Simulation summary

tetragonal K₃Rh₈As₄Te₄ in I4/mmm, #139 / r²SCAN+rVV10 / cell volume per atom: 23.5 Å3/atom
HoPd5Ge in P4/mmm / r²SCAN / cell volume per atom: 16.6 Å3/atom
NH3Br in Cm / r²SCAN+D4 / cell volume per atom: 17.4 Å3/atom
trigonal CeHg₃Se₂F₆ in P3̄m1, #164 / r²SCAN+D4 / cell volume per atom: 22.1 Å3/atom